DFT results

[DFT (r2SCAN)] PrAu5Zn [I-4m2]: unit cell volume = 270.9 Å³, number of atoms in the cell = 14
[PET-MAD-S 1.6 (machine-learned potential)] AsIn5N2P2 [R3m, rhombohedral]: unit cell volume (hexagonal axes) = 653.6 Å³, number of formula units Z = 3, volume per atom = 21.79 Å³
[DFT (r2SCAN)] GaInSe3 [Cc, monoclinic]: unit cell volume (Z = 4) = 556.0 Å³
[DFT (r2SCAN)] defect chalcopyrite HgIn2Te4: conventional cell volume (14 atoms) = 507.4 Å³, volume per atom = 36.24 Å³
[vdW-DF-cx] Li4Pd3 [R-3m, rhombohedral]: cell volume V (hexagonal axes) = 281.6 Å³, number of formula units Z = 3
[SevenNet-0 (machine-learned potential)] Al4NbNi3Ru2 [P4mm, tetragonal]: cell volume V (Z = 1) = 132.8 Å³
[DFT (PBE)] CdCo2Dy2 [Pbam, orthorhombic]: conventional cell volume = 198.1 Å³, number of formula units Z = 2
[MS-PBEl] ordered In0.75Al0.25Sb0.25As0.75 [Amm2, orthorhombic]: conventional cell volume (16 atoms) = 465.3 Å³
[BLYP+D3(BJ)] Ga4BAs5 [I-4m2]: unit cell volume = 426.0 Å³, number of formula units Z = 2, volume per atom = 21.30 Å³
[r²SCAN+rVV10] CuScSrTe3 [P21/m, monoclinic]: unit cell volume (12 atoms) = 341.9 Å³
[PET-OMat-S+D3(BJ) (machine-learned potential)] Li2TiO3 [C2/c]: unit cell volume = 203.2 Å³, number of atoms in the cell = 24, volume per atom = 8.467 Å³
[r²SCAN+rVV10] HfMn2Te6Tl3 [C2/m, monoclinic]: volume of the conventional unit cell (Z = 2) = 713.8 Å³
[hybrid DFT (HSE06)] AgZn2GaS4 [I-42m]: unit cell volume = 333.1 Å³, number of formula units Z = 2
[DFT (r2SCAN)] Be4LiPd [F-43m, cubic]: cell volume = 229.7 Å³, number of formula units Z = 4
[r²SCAN+D4] marcasite iron ditelluride: volume of the unit cell (Z = 2) = 125.6 Å³, volume per atom = 20.94 Å³
[DFT-LDA] MoVS4 [Pmmn]: volume of the unit cell (12 atoms) = 195.7 Å³
[rev-vdW-DF2] Hf4S10Zr [C2/m, monoclinic]: conventional cell volume = 661.2 Å³, number of formula units Z = 2
[r²SCAN+SOC] NiSiTa [Pnma, orthorhombic]: unit cell volume (12 atoms) = 158.8 Å³
[rSCAN] CrNb2Ru [Fm-3m, cubic]: unit cell volume = 245.6 Å³, number of formula units Z = 4, volume per atom = 15.35 Å³
[DFT (PBEsol)] SrMoSe4 [I41/amd]: volume of the conventional unit cell = 766.2 Å³, number of formula units Z = 4
[hybrid DFT (HSE06)] CGd3Sc [Pm-3m, cubic]: volume of the conventional unit cell (5 atoms) = 131.5 Å³
[MACE-MPA-0+D3(BJ) (machine-learned potential)] beta-tridymite SiO2 [P63/mmc]: unit cell volume (12 atoms) = 206.1 Å³
[DFT (PBEsol)] GeNb2 [P-3m1, trigonal]: unit-cell volume = 53.34 Å³, number of formula units Z = 1
[DFT (r2SCAN)] B8Ta3 [Fmmm, orthorhombic]: cell volume V (Z = 4) = 421.1 Å³